Task: estimate the r2SCAN+DMFT at 600 K, paramagnetic, with an assumed rate for phonons result for Sr8LaHf3V6O27 in P-31m (double counting: following, bands: r2scan, kelvin: 600) (remark: with mostly assumed scattering).
Answer: resistivity at 600 K by DMFT 272 μΩ cm